## CsBiCd2Br8 (space group C2/m)
r2SCAN+rVV10 results
centre of gravity of the occupied Cd 4d states with respect to the top of the valence band: -7.42 eV
number of electrons in occupied 4p states per Br atom: 5.5
centre of gravity of the occupied Br 4p states with respect to the top of the valence band: -1.56 eV

## AsTeSe₂ (space group P1)
r2SCAN+rVV10 results
centre of gravity of the occupied Te 5p states with respect to the top of the valence band: -2.74 eV
number of electrons in occupied 4p states per Se atom: 4.3
centre of gravity of the occupied Se 4p states with respect to the top of the valence band: -3.00 eV

## AlScAg₂Te₄ (space group I4̄)
r2SCAN+rVV10 results
centre of gravity of the occupied Te 5s states with respect to the top of the valence band: -10.63 eV
number of electrons in occupied 5p states per Te atom: 4.7
centre of gravity of the occupied Te 5p states with respect to the top of the valence band: -2.04 eV

## UCs₂I₂Cl₄ (space group I4/mmm)
r2SCAN+U results
centre of gravity of the occupied I 5p states with respect to the top of the valence band: -1.04 eV
number of electrons in occupied 3p states per Cl atom: 5.4
centre of gravity of the occupied Cl 3p states with respect to the top of the valence band: -2.53 eV

## Li2SnVBr6 (space group R3)
r2SCAN+U+rVV10 results
centre of gravity of the occupied Br 4p states with respect to the top of the valence band: -2.83 eV

## Ag₅SbS₄ (space group Immm)
r2SCAN results
centre of gravity of the occupied S 3p states with respect to the top of the valence band: -3.86 eV

## RbGeSbSe₃ (space group P2₁/m)
r2SCAN+rVV10 results
centre of gravity of the occupied Sb 5s states with respect to the top of the valence band: -8.14 eV
number of electrons in occupied 5p states per Sb atom: 2.4
number of electrons in occupied 4p states per Se atom: 4.6
centre of gravity of the occupied Se 4p states with respect to the top of the valence band: -2.64 eV

## Rb2SrGeBr6 (space group P21/c)
r2SCAN+rVV10 results
centre of gravity of the occupied Br 4p states with respect to the top of the valence band: -1.68 eV

## In₂Ba₅Sb₆ (space group Pbam)
r2SCAN+rVV10 results
centre of gravity of the occupied Sb 5s states with respect to the top of the valence band: -8.74 eV
number of electrons in occupied 5p states per Sb atom: 4.3
centre of gravity of the occupied Sb 5p states with respect to the top of the valence band: -1.74 eV

## MoTl₂KCl₆ (space group R3̄m)
r2SCAN+U+rVV10 results
centre of gravity of the occupied Mo 4d states with respect to the top of the valence band: -2.52 eV
number of electrons in occupied 3p states per Cl atom: 5.5
centre of gravity of the occupied Cl 3p states with respect to the top of the valence band: -2.18 eV

## K3Tl2AgI6 (space group C2/m)
r2SCAN+rVV10 results
centre of gravity of the occupied Ag 4d states with respect to the top of the valence band: -2.23 eV
number of electrons in occupied 5p states per I atom: 5.5
centre of gravity of the occupied I 5p states with respect to the top of the valence band: -1.32 eV

## PuAg₂Rb₂Se₄ (space group C2/m)
r2SCAN+rVV10 results
centre of gravity of the occupied Pu 5f states with respect to the top of the valence band: -1.42 eV
number of electrons in occupied 4p states per Se atom: 4.7
centre of gravity of the occupied Se 4p states with respect to the top of the valence band: -2.20 eV